- I41md TaAs(001) on Fm-3m ZrC(100): r2SCAN+rVV10 minimum distance across the interface d_min 2.12 Å